DFT results

Formula	Symmetry	Method	Result
Ga4P3Sb	Amm2, #38	PET-OMAD-S (machine-learned potential)	cell volume (16 atoms) 352.5 Å³
BeMg4Si5F30	P-1, #2	DFT (r2SCAN)	cell volume (Z = 1) 428.8 Å³
NiKAs	Pnma, #62	DFT (r2SCAN)	cell volume 303.8 Å³; number of atoms in the cell 12
SnHf5Sr24O36	P-3, #147	DFT (r2SCAN)	cell volume (Z = 1) 1032 Å³
D022 vanadium trialuminide	I4/mmm, #139	PET-OMat-S (machine-learned potential)	cell volume 117.7 Å³; number of atoms in the cell 8; volume per atom 14.72 Å³
γ-Nb4N3	I4/mmm	SevenNet-0 (machine-learned potential)	cell volume 170.9 Å³; number of formula units Z 2
MgHfN2	P3m1	B3PW91	cell volume 49.41 Å³; number of formula units Z 1
ULi3F6	P2_1/m, #11	r²SCAN+U	cell volume 211.0 Å³; number of formula units Z 2
tantalum monoxide	R-3m, #166	TM	cell volume (hexagonal axes) 66.27 Å³; number of atoms in the cell 6; volume per atom 11.04 Å³
InMoIr2	P4/mmm	DFT (PBEsol)	cell volume (Z = 1) 62.17 Å³; volume per atom 15.54 Å³
YPd2Zn	P63/mmc	rMS-RPBEl	cell volume 148.8 Å³; number of formula units Z 2; volume per atom 18.60 Å³
PmCeO2I2	P4mm, #99	r²SCAN+rVV10	cell volume (Z = 1) 151.9 Å³